Computed values

* monoclinic La6Si2Te3S in C2/m: r²SCAN+rVV10 modulus of rigidity 34.9 GPa, Young's modulus of elasticity 88.4 GPa, Poisson ratio 0.26, crystal density 5.77 g/cm3, K 62.5 GPa, elastic anisotropy (universal index) 1.6
* hexagonal Al9Fe2Mg in P6/mmm: r2SCAN number of 3d electrons per iron atom in filled states 7.2, mean energy of the filled iron 3d states measured from the Fermi level -1.75 eV, number of 3p electrons per aluminum atom in filled states 2.2, mean energy of the filled aluminum 3p states measured from the Fermi level -3.80 eV
* orthorhombic Ga2Cu3Ti3 in Pmmm: r2SCAN unscreened Drude ħω_p 3.75 eV, lowest unscreened intraband plasma energy over electric-field directions 3.36 eV, lowest plasmon energy 15.46 eV, plasmonic figure of merit −ε′/ε″ at 633 nm 0.01, solar absorptivity of the opaque material 45 %, fraction of daylight transmitted by a 10-nm-thick film 28 %
* monoclinic AlPd8Fe2 in C2/m: r2SCAN magnetization 0.61 T, spin polarization P at the Fermi energy -39 %
* tetragonal Pt3MgLa2Ge4 in P-4m2: r2SCAN Mg quadrupolar coupling magnitude 3.25 MHz, highest-frequency Mg NQR line 0.975 MHz
* orthorhombic Ga3Ir2Y in Cmcm: r2SCAN number of 4p electrons per gallium atom in filled states 2.2, mean energy of the filled gallium 4p states measured from the Fermi level -4.05 eV
* tetragonal ordered Ba0.25Sr0.75S in P4/mmm: HSE06 lowest optical phonon frequency at Γ (imaginary shown as negative) 54.85 cm⁻¹
* InGa2Al2As5 in I-4m2: TASK CBM effective mass 0.12 m_0